Q: What does r2SCAN meta-GGA give for MgCu5Au6 in Immm?
A: The ε″ (interband, 3 eV) is 8.8 and the ε″ (interband, 5 eV) is 4.6.

Q: What does HSE06 hybrid DFT give for CsCeNb2O7 in P4/mmm?
A: The calculated minimum vertical gap between the valence and conduction bands is 2.10 eV.

Q: What does r2SCAN meta-GGA give for a (1 0 0) slab of Zn3Ni2Ge in Fd-3m (half a layer of Zn termination above Zn)?
A: The surface energy γ̄ (mean of top and bottom surfaces) is 1.26 J/m² and the directionally averaged mean tensile surface stress f is 1.1 N/m.

Q: What does r²SCAN+rVV10 give for Tl2TeBr2Cl4 in I4/m?
A: The Br quadrupolar coupling magnitude is 232 MHz, the highest Br NQR frequency is 116 MHz, the principal EFG component V_zz at the Cl site is 15.3 ×10²¹ V/m², the chlorine electric field gradient (EFG) asymmetry parameter is 0.13, the Cl quadrupolar coupling magnitude is 30.1 MHz and the highest Cl NQR frequency is 15.1 MHz.

Task: estimate the r2SCAN meta-GGA result for InAlPt4Hf4Sb2 in I-4.
Answer: enthalpy of formation -1.10 eV/atom

Task: estimate the PET-OMat-S (machine-learned potential) result for AlRh2Li in Fm-3m (at the lattice parameters of MnRh2Al).
Answer: softest optical mode frequency at q = 0 (negative if unstable) 147.1 cm^-1

Task: estimate the r2SCAN meta-GGA result for Nb4BSe5 in C2/m.
Answer: unscreened Drude plasma energy 2.19 eV, lowest unscreened intraband plasma energy over electric-field directions 0.82 eV, ħω of the lowest plasmon 20.98 eV, solar energy absorption of an opaque layer 55 %, daylight transmittance of a 10 nm film 33 % and spectral width of the indefinite-permittivity range 0.04 eV

Task: estimate the r²SCAN+U+rVV10 result for Mn3LiCl8 in C2/m.
Answer: magnetization 0.62 T and degree of spin polarisation at the Fermi energy 100 %

Q: What does r²SCAN+rVV10 with HSE06 band edges give for Se on Br's site in C12H18Br4 in Cc (site 4a at 0.29 0.46 0.64, in equilibrium with the phases into which the crystal would decompose)?
A: The formation energy at the VBM for charge state +1 is 1.22 eV, the formation energy at the VBM for charge state 0 is 1.47 eV and the formation energy at the VBM for charge state -1 is 4.27 eV.

Task: estimate the MACE-MPA-0 (machine-learned potential) result for Ni7Cd in Fm-3m.
Answer: bulk modulus 173 GPa

Task: estimate the PET-MAD-S 1.6 (machine-learned potential) result for Al3CuPd4 in P4/mmm.
Answer: VRH shear modulus G 40.81 GPa, VRH-averaged elastic modulus E 111.9 GPa, single-crystal elastic constant C11 159.9 GPa, single-crystal elastic constant C12 145.3 GPa, single-crystal elastic constant C13 130.1 GPa and single-crystal elastic constant C33 175.8 GPa

Q: What does r2SCAN meta-GGA give for Zr4MgO9 in C2/m?
A: The bulk modulus is 171 GPa.

Task: estimate the r²SCAN+U result for Pu2NaCl8 in P-1.
Answer: E_above_hull 25 meV per atom and theoretical density 4.15 g/cm3

Q: What does r2SCAN meta-GGA give for Tl6WO12 in R-3?
A: The unit-cell parameter a is 9.783 angstrom, the length of lattice vector c is 9.416 angstrom, the theoretical density is 10.23 g/cm3 and the mean nearest-neighbour (NN) spacing is 2.056 angstrom.

Task: estimate the r2SCAN meta-GGA result for Sc5SeS4 in R-3m.
Answer: resistivity temperature coefficient α at 300 K 0.36 % per K, resistivity ρ at T = 77 K 8.3 μΩ·cm, ρ_wire (8 nm, 300 K, best of three axes) 56 μΩ·cm, current-weighted carrier mean free path ℓ (300 K) 2.4 nm, Drude relaxation time at 300 K 4.0 fs and Wiedemann–Franz electronic thermal conductivity at 300 K 14 W/(m·K)

Task: estimate the r2SCAN meta-GGA result for GaZnIrNi in F-43m.
Answer: μ_Ni 0.11 Bohr magnetons and μ_Ir 0.03 Bohr magnetons